With vdW-DF3-opt2, we obtain for Tl₃SCl [C2/m] a net moment of 0.00 μB per formula unit.
With r2SCAN, we obtain for TmMn₆Ga₂Sn₄ [P6/mmm] (remark: 4f moments left out) a net moment of 0.00 μB per formula unit.
With r2SCAN, we obtain for Sr2LaO3 [Immm] a net moment of 0.00 μB per formula unit.
With r²SCAN+U, we obtain for Li₂YUF₈ [I4̄] a net moment of 3.0 μB per formula unit.
Calculations on Cu₄Co₄Pt₂MnNi [I4/mmm] with HSE06 (remark: another spin order may be lower) yield a net moment of 14.55 μB per formula unit.
Calculations on CaAl₄ [I4/mmm] with r2SCAN yield a net moment of 0.00 μB per formula unit.
With r2SCAN, we obtain for CrRuRhGa [F4̄3m] a net moment of 0.00 μB per formula unit.
Calculations on (N2O)(Br2) [P21] with r²SCAN+rVV10 yield a net moment of 0.00 μB per formula unit.